crystal, symmetry, functional, dω/dP of the highest-frequency phonon [cm-1/GPa], Grüneisen constant of the highest-frequency vibration, lowest Grüneisen parameter among modes from 50 cm-1 upward, K [GPa], experiment
antifluorite Rh₂As, -, r2SCAN, 2.6, 2.28, 2.15, 210, -
orthorhombic AgRhGeS₄, Imma, r2SCAN, 5.7, 1.34, -0.1, 96, -
hexagonal LaCuO₂, P6₃/mmc, r2SCAN, 7.5, 1.13, -0.1, 107, "LaCuO2 (delafossite, rhombohedral, R-3m): bulk modulus = 154 GPa (powder, high-pressure XRD)"
η-Mo₆Ni₆C, -, r2SCAN, 3.4, 1.66, 1.6, 281, -
CaMnTeO6, P312, r2SCAN+U, 4.7, 0.71, -0.25, 106, -
tetragonal KAuF₄ (potassium tetrafluoroaurate(III)), I4/mcm, r2SCAN, 4.7, 0.22, 0.0, 27, -
hexagonal CsNiBr₃ (cesium nickel tribromide), P6₃/mmc, r2SCAN+U+rVV10, 7.5, 0.68, 0.3, 20, -
orthorhombic VFeP, Pnma, r2SCAN, 3.6, 1.74, 0.1, 222, -
orthorhombic Mg₂AsN₃, Cmc2₁, r2SCAN, 5.8, 0.97, 0.31, 140, -
perovskite potassium magnesium hydride, -, r2SCAN, 43.5, 1.35, 0.54, 38, -
tetragonal Nb₃Au₂, I4/mmm, r2SCAN, 2.0, 1.49, 1.49, 186, -
TiRh, P4/mmm, r2SCAN, 2.8, 2.91, 2.66, 205, -
hexagonal GaHf₃N₂, P6₃/mmc, r2SCAN, 3.8, 1.41, 1.36, 196, -
tetragonal Sc₂MoO₆, P4₂/mnm, r2SCAN, 5.0, 1.16, -6.7, 194, -